DFT results

Q: What does DFT (PBE) give for TiSi2C3 in I-4m2 (+2% biaxial strain in the (001) plane)?
A: The volume is 12 Å³/atom.

Q: What does PBEsol, from the optical spectrum give for Cu3S2 in P-421m (wavelength: 633, thickness: 200)?
A: The Drude plasma frequency is 2.41 eV.

Q: What does r2SCAN meta-GGA give for BeMn4S5 in P3m1?
A: The net spin moment is 0.0 Bohr magnetons per atom.

Q: What does DFT (PBEsol) give for Ti2AlN in P63/mmc (+2.4% biaxial strain in the (0001) plane, other dimensions held)?
A: The density of states within about 0.2 eV of the Fermi energy is 0.495 states/eV per atom, the E_strained − E_unstrained is 17.23 meV atom⁻¹ and the direction-averaged in-plane stress σ_ip (positive for tension) is 8.639 GPa.

Q: What does r2SCAN meta-GGA give for RbNaMo3O10 in Pnma?
A: The ion-clamped dielectric constant is 3.52, the lowest Γ-point optical vibrational wavenumber is -26 cm^-1 and the highest zone-centre vibrational frequency including the LO shift is 1009 cm^-1.

Task: estimate the HSE06, with the vacuum from r2SCAN+rVV10 result for the (0001) surface of NaAs4O6I in P6/mmm.
Answer: HSE06 E_vac − E_VBM at the most stable surface 6.40 eV and surface EA (HSE06) 2.79 eV

Q: What does r2SCAN meta-GGA give for LiCl in Pnma?
A: The ΔH_f is -2.0 eV/atom.
Experiment gives LiCl (cubic, Fm-3m) a formation enthalpy of -408.8 kJ/mol (298 K).

Q: What does CHGNet 0.3.0 (machine-learned potential) give for niccolite (NiAs)?
A: The lowest optical-branch frequency at the BZ center (negative for an imaginary mode) is 47.96 cm^-1.

Task: estimate the PET-MAD-S 1.6 (machine-learned potential) result for B2 ScAg (remark: without LO-TO splitting).
Answer: ω_max(Γ) 162 cm^-1

Task: estimate the r2SCAN meta-GGA result for LaNiPt4 in P6/mmm.
Answer: volume 18 Å³/atom

Task: estimate the RPBE against the same mixture result for Ti7Ni16Si6 in Fm-3m (compare: mixture).
Answer: energy above the competing-phase mixture (RPBE) 41 meV atom⁻¹

Task: estimate the r2SCAN meta-GGA result for B3AsSe3S3 in Pa-3.
Answer: net spin moment 0.0 Bohr magnetons per atom